- LaYPd4Al2 (space group P-6m2): r²SCAN n(La 5d) per atom summed over filled states 2.0, DOS-weighted average of E − EF over occupied La 5d states -2.43 eV, n(La 4f) per atom summed over filled states 0.2, DOS-weighted average of E − EF over occupied La 4f states -2.34 eV, n(Y 4d) per atom summed over filled states 1.9, DOS-weighted average of E − EF over occupied Y 4d states -2.65 eV
- Ca4Th3UN8 (space group R-3m): r²SCAN n(Th 6d) per atom summed over filled states 1.8, DOS-weighted average of E − EF over occupied Th 6d states -3.67 eV, n(Th 5f) per atom summed over filled states 0.6, DOS-weighted average of E − EF over occupied Th 5f states -2.92 eV, n(U 6d) per atom summed over filled states 1.9, DOS-weighted average of E − EF over occupied U 6d states -3.90 eV
- CePu4O10 (space group I4/mmm): r2SCAN+U n(Pu 5f) per atom summed over filled states 4.7, centroid of the occupied Pu 5f PDOS (E_VBM = 0) -1.26 eV, n(O 2p) per atom summed over filled states 4.7, centroid of the occupied O 2p PDOS (E_VBM = 0) -2.55 eV
- PbIn2Br2Cl2 (space group C2/m): r2SCAN+rVV10 n(Br 4p) per atom summed over filled states 5.4, centroid of the occupied Br 4p PDOS (E_VBM = 0) -2.54 eV, n(Cl 3p) per atom summed over filled states 5.4, centroid of the occupied Cl 3p PDOS (E_VBM = 0) -3.00 eV